At the DFT (r2SCAN) level, Cd3HgSe4 in P-43m shows a Frohlich coupling (hole) of 1.2 and a Frohlich coupling (electron) of 0.38.

At the DFT (r2SCAN) level, Ag2O3 in Fdd2 shows a Frohlich coupling (hole) of 0.30 and a Frohlich coupling (electron) of 0.16.